Compound	Symmetry	Case	Theory	Remark	Result
CrO9Sr3Ti2	C2/m, no. 12	-	r2SCAN+U	-	average spin moment per Cr atom including induced moments 2 μB
Au4Ge3P5	P1, no. 1	-	DFT-r2SCAN	-	B0 91 GPa
ordered Zr0.6Ti0.4N	Immm, no. 71	(010) slab, 4.4-Å-thick slab	SOGGA	-	vacuum work function 2.6 eV
NiTc2U	I4/mmm, no. 139	NSP calculation	DFT-r2SCAN	-	average volume per atom 15 A^3/atom
AgLaTe	P4/nmm, no. 129	-	DFT-PBEsol	without LO-TO splitting	highest optical phonon frequency at Γ 147 1/cm
AlB2-type molybdenum diboride	-	-	PBEsol+DMFT	-	largest paramagnetic-state d-shell local moment at long times 0.147 μB; largest equal-time local magnetic moment of any d shell 1.742 μB
CdGa4SSb4	I-4, no. 82	-	DFT-r2SCAN	-	ρ 5.38 g/cc; cohesive energy Ec 2.80 eV per atom
Al2BeP4Si	Pc, no. 7	carriers: holes	a thermal average over PBEsol's bands (fitted to HSE06's, with spin-orbit coupling)	-	hole transport effective mass m*σ from HSE06 bands 0.796 m0
zincblende boron nitride	-	lithium interstitial migration, q=+1	RPA+ on r2SCAN's orbitals	this method missed its lab check	migration barrier in all three dimensions 1.81 eV
Si0.933Tc0.067C	F-43m, no. 216	random alloy	DFT-HSE06	-	theoretical band-gap energy 0.7 eV
ClCsMn2O7V2	Pma2, no. 28	-	r2SCAN+U	-	bulk/shear modulus ratio 2.44; longitudinal wave speed cL 4.26 km/s; vt 2.19 km/s; vm 2.46 km/s; Debye temperature (ΘD) 285 K; lower limit of lattice thermal conductivity 0.73 W m-1 K-1
La6MoO12	R-3, no. 148	-	WC	doubtful: it includes the strain energy of another functional's geometry	enthalpy of formation -3.3 eV per atom